## yttrium bismuth oxide (YBi$_3$O$_6$) (space group R$\bar{3}$, No. 148)
DFT-r2SCAN results
conventional cell volume (hexagonal axes): 1038 Å³
number of atoms in the cell: 60

## CaMgInZn$_2$ intermetallic (space group F222, No. 22)
DFT-r2SCAN results
unit-cell volume (Z = 4): 440.7 Å³

## calcium aluminum germanide (Ca$_3$Al$_2$Ge$_4$) (space group C2/m, No. 12)
DFT-r2SCAN results
unit cell volume: 399.1 Å³
number of formula units Z: 2
volume per atom: 22.17 Å³

## zinc scandium oxide (ZnSc$_2$O$_4$) (space group Fd$\bar{3}$m, No. 227)
DFT-r2SCAN results
cell volume V: 664.7 Å³
number of atoms in the cell: 56

## PdAu$_2$Al$_6$ intermetallic (space group Immm, No. 71)
PET-MAD-S 1.6 (machine-learned potential) results
cell volume V: 322.3 Å³
number of formula units Z: 2
volume per atom: 17.91 Å³

## barium silver phosphide (Ba$_6$AgP$_2$) (space group P$\bar{3}$1m, No. 162)
r²SCAN+rVV10 results
unit-cell volume: 429.2 Å³
number of formula units Z: 1

## Ca2Co3Ge5 (space group C2/c)
DFT-r2SCAN results
cell volume (Z = 4): 653.6 Å³

## strontium aluminum zirconium oxide (SrAl$_2$ZrO$_6$) (space group Imm2, No. 44)
MACE-MPA-0 (machine-learned potential) results
volume of the conventional unit cell (20 atoms): 213.0 Å³

## MoGeHf (space group I4mm, No. 107)
optB86b-vdW results
unit-cell volume: 102.6 Å³
number of atoms in the cell: 6

## magnesite (magnesium carbonate)
vdW-DF2 results
unit cell volume (hexagonal axes): 296.4 Å³
number of formula units Z: 6

## calcium indium oxide (CaIn$_2$O$_2$) (space group Cm, No. 8)
DFT-r2SCAN results
volume of the conventional unit cell: 530.7 Å³
number of atoms in the cell: 30
volume per atom: 17.69 Å³

## CdAuAgSiS$_4$ (space group I$\bar{4}$, No. 82)
DFT-HSE06 results
unit cell volume: 355.7 Å³
number of formula units Z: 2